Simulation summary

Iodine incorporated on the oxygen site in melt-quenched amorphous O0.6Ga0.4 (mean across sites) was studied in HSE06 hybrid DFT (remark: this method failed its lab check; a learned potential made the glass; only 1 of 6 sites gave a value), where its effective correlation energy U (charge 0) equals -1.90 eV.
Interstitial Cu in amorphous MgAl2O4 (mean over sites) was studied in HSE06 hybrid DFT (remark: this method failed its lab check; a learned potential made the glass; only 3 of 6 sites gave a value), where its effective correlation energy U (charge +2) equals 2.34 eV.
Within HSE06 hybrid DFT, a copper interstitial in melt-quenched amorphous O0.6364Zr0.1818Al0.1818 (mean across sites) (remark: this method failed its lab check; a learned potential made the glass) is found to have an effective correlation energy U (charge +2) of 1.96 eV.
Within HSE06 hybrid DFT, titanium incorporated on the aluminum site in melt-quenched amorphous O0.6Al0.4 (mean across sites) (remark: this method failed its lab check; a learned potential made the glass) is found to have an effective correlation energy U (charge 0) of 1.94 eV.
Molybdenum incorporated on the zirconium site in melt-quenched amorphous O0.6667Zr0.3333 (mean across sites) was studied in HSE06 hybrid DFT (remark: this method failed its lab check; a learned potential made the glass), where its effective correlation energy U (charge +1) equals 0.64 eV and its effective correlation energy U (charge 0) equals 0.67 eV.
Tungsten incorporated on the indium site in melt-quenched amorphous O0.5714In0.1429Ga0.1429Zn0.1429 (mean across sites) was studied in HSE06 hybrid DFT (remark: this method failed its lab check; a learned potential made the glass), where its effective correlation energy U (charge +2) equals 0.70 eV.
A carbon interstitial in melt-quenched amorphous O0.6La0.2Al0.2 (mean across sites) was studied in HSE06 hybrid DFT (remark: this method failed its lab check; a learned potential made the glass), where its effective correlation energy U (charge +3) equals -1.49 eV, its effective correlation energy U (charge +2) equals 1.75 eV, its effective correlation energy U (charge +1) equals 0.08 eV, its effective correlation energy U (charge 0) equals -0.18 eV, its effective correlation energy U (charge -1) equals 0.56 eV and its effective correlation energy U (charge -2) equals -0.03 eV.